Calculated properties

We ran LDA on NbRh3 (space group Pm-3m) and found that its unit cell volume is 56.20 Å³ and its number of atoms in the cell is 4. We ran PET-OMat-S (machine-learned potential) on In₂BAsSb₂ (space group I-4m2) and found that its unit cell volume is 331.2 Å³ and its number of atoms in the cell is 12.